[r2SCAN+U] NaMnF3 (space group No. 161): magnetic moment per atom = 0.00 μB per atom
[DFT-r2SCAN] Pd7Au (space group No. 225): lattice parameter along the a axis = 7.884 Å, density = 12.77 g/cc, average nearest-neighbor distance = 2.787 Å